First-principles data

According to DFT (r2SCAN), Mn22GeC6 (P-1) has a mean Bader charge (Mn) of 0.43 e, a mean Bader charge (Ge) of -0.69 e and a mean Bader charge (C) of -1.48 e.

According to DFT (r2SCAN), La$_{2}$W$_{2}$C$_{3}$ (C2/m) has a mean Bader charge (La) of 1.45 e, a mean Bader charge (W) of 1.07 e and a mean Bader charge (C) of -1.68 e.

At the r2SCAN+rVV10 level, K$_{4}$Ba$_{2}$GeSb$_{4}$ (Cc) shows a mean Bader charge (K) of 0.74 e, a mean Bader charge (Ba) of 1.29 e, a mean Bader charge (Ge) of -0.08 e and a mean Bader charge (Sb) of -1.37 e.

According to r2SCAN+rVV10, Sn4SeS5 (C2/m) has a mean Bader charge (Sn) of 1.31 e, a mean Bader charge (Se) of -0.85 e and a mean Bader charge (S) of -0.88 e.

According to r2SCAN+U, ZnMn$_{2}$(PO$_{4}$)$_{2}$·H$_{2}$O (P2$_{1}$/c) has a mean Bader charge (Zn) of 1.40 e, a mean Bader charge (Mn) of 1.61 e, a mean Bader charge (H) of 0.64 e, a mean Bader charge (P) of 3.87 e and a mean Bader charge (O) of -1.52 e.

At the DFT (r2SCAN) level, Sn$_{2}$GeAsP$_{2}$ (Fmm2) shows a mean Bader charge (Sn) of 0.89 e, a mean Bader charge (Ge) of 0.45 e, a mean Bader charge (As) of -0.54 e and a mean Bader charge (P) of -0.84 e.

At the DFT (r2SCAN) level, Pr2Mo2C3 (P21/c) shows a mean Bader charge (Pr) of 1.46 e, a mean Bader charge (Mo) of 0.98 e and a mean Bader charge (C) of -1.63 e.

At the DFT (r2SCAN) level, La2AgZn4In3 (P-4m2) shows a mean Bader charge (La) of 1.49 e, a mean Bader charge (Ag) of -0.58 e, a mean Bader charge (Zn) of -0.29 e and a mean Bader charge (In) of -0.41 e.

At the r2SCAN+rVV10 level, BaAs$_{2}$S$_{4}$ (Cc) shows a mean Bader charge (Ba) of 1.55 e, a mean Bader charge (As) of 0.86 e and a mean Bader charge (S) of -0.81 e.

At the r2SCAN+rVV10 level, Sr(H2PO4)2 (P1) shows a mean Bader charge (Sr) of 1.71 e, a mean Bader charge (H) of 0.67 e, a mean Bader charge (P) of 3.87 e and a mean Bader charge (O) of -1.51 e.

At the DFT (r2SCAN) level, Ag$_{6}$HfF$_{12}$ (R$\bar{3}$) shows a mean Bader charge (Ag) of 0.98 e, a mean Bader charge (Hf) of 2.90 e and a mean Bader charge (F) of -0.73 e.

At the DFT (r2SCAN) level, BaMgPtGa$_{2}$ (Imm2) shows a mean Bader charge (Ba) of 1.23 e, a mean Bader charge (Mg) of 1.47 e, a mean Bader charge (Pt) of -1.77 e and a mean Bader charge (Ga) of -0.46 e.

At the DFT (r2SCAN) level, Sc10Bi3Te3 (P-62m) shows a mean Bader charge (Sc) of 1.20 e, a mean Bader charge (Bi) of -2.08 e and a mean Bader charge (Te) of -1.90 e.

At the DFT (r2SCAN) level, Sc2Ni4GaSi3 (P-4m2) shows a mean Bader charge (Sc) of 1.65 e, a mean Bader charge (Ni) of -0.85 e, a mean Bader charge (Ga) of 0.14 e and a mean Bader charge (Si) of -0.01 e.

According to r2SCAN+rVV10, Tl$_{4}$CdBr$_{6}$ (P4/mnc) has a mean Bader charge (Tl) of 0.68 e, a mean Bader charge (Cd) of 1.05 e and a mean Bader charge (Br) of -0.63 e.

According to DFT (r2SCAN), Zr$_{3}$Cr$_{2}$Mn$_{7}$ (R$\bar{3}$m) has a mean Bader charge (Zr) of 1.27 e, a mean Bader charge (Cr) of -0.17 e and a mean Bader charge (Mn) of -0.49 e.